Calculated properties

| compound | symmetry | system | theory | remark | result |
|---|---|---|---|---|---|
| SrIn4Se7 | Pmn21 | - | r²SCAN+rVV10 | - | E above hull 67 meV per atom; cohesive energy 3.54 eV per atom; crystal density 5.01 g/cc |
| monoclinic Hf3In4Ti2 | C2/m | - | r2SCAN meta-GGA | - | average Bader volume per Hf atom 19.4 Å³; average Bader volume per Ti atom 14.4 Å³; average Bader volume per In atom 24.7 Å³ |
| Ba2Eu2ZnPtO8 | Pnma | - | r2SCAN meta-GGA | - | spin splitting between the valence band edges 0.14 eV; CBM offset between the two spin channels 2.18 eV |
| tetragonal Cd11Sr | I4_1/amd | - | r2SCAN meta-GGA | - | E_form -0.17 eV per atom |
| trigonal Cu4FePd7 | P-3m1 | - | r2SCAN meta-GGA | - | maximum spin moment within an atomic sphere 3.50 μ_B |
| ScPtP | P-62m | - | HSE06 hybrid DFT | - | computed band gap in the presence of spin-orbit coupling 0.00 eV |
| tetragonal Al3AuY | I4mm | - | r2SCAN meta-GGA | - | bulk modulus B 99 GPa |
| orthorhombic ordered Mg0.5Zn0.5Se | Pna2_1 | Se_Zn center | r²SCAN+rVV10 with HSE06 band edges | - | ZPL for capture of a valence-band hole (initial charge state -2) 1.80 eV; d_FC (hole capture, initial charge state -2) 0.41 eV; mean energy of the phonons coupled to hole capture by a centre of charge -2 23 meV; lower bound on the Huang–Rhys factor S for hole capture in charge state -2 17.8; crossing-point barrier for nonradiative multiphonon hole capture by the center in charge state -2 1.19 eV; peak emission energy E_em for hole capture at charge -2 (if radiative) 1.39 eV |
| Imma Zn2SnO4(001) [spinel (100)]/Fm-3m SrS(100) interface | - | - | r²SCAN+rVV10 with HSE06 band edges | - | band offset VBM(film) − VBM(substrate) -1.22 eV; band offset CBM(film) − CBM(substrate) -1.82 eV |
| half-Heusler BiMgNi | F-43m | - | r²SCAN+rVV10, with independent particles | - | thin-film extinction coefficient (k) at λ = 193 nm 2.16; real part of the film's complex refractive index at 193 nm 1.14; absorber thickness for OD = 3 at λ = 193 nm 52 nm |
| (110) orthorhombic ordered In0.5Al0.5Cl2 surface | P2_12_12_1 | - | r2SCAN meta-GGA | perhaps lowered by a distortion | γ_surf 0.07 J m-2 |
| YScSn2 | Amm2 | - | DFT (PBEsol) | - | volume 24.9 Å³ per atom |
| tetragonal LaNiPRhSn | P4/nmm | - | r2SCAN meta-GGA | - | bulk modulus B 128 GPa |
| Ca0.5Sr0.5ZrO3/BaSn0.75Zr0.25O3 heterostructure on a (001) BaSn0.75Zr0.25O3 substrate | - | - | a dielectric-dependent hybrid + spin-orbit coupling | this method failed a lab check: barrier for electrons | band offset CBM(second layer) − CBM(first layer) -1.289 eV |
| cubic Pt4SnSr | F-43m | - | r2SCAN meta-GGA | - | absorptive part of the interband relative permittivity at 0.5 eV 91; absorptive part of the interband relative permittivity at 0.75 eV 27; absorptive part of the interband relative permittivity at 1 eV 35; absorptive part of the interband relative permittivity at 1.25 eV 43; absorptive part of the interband relative permittivity at 1.5 eV 33; absorptive part of the interband relative permittivity at 2 eV 29 |
| rhombohedral BaFeLa2 | R-3m | - | PET-OMat-S (machine-learned potential) | - | lowest zone-centre optic mode frequency (negative when imaginary) -53.04 1/cm |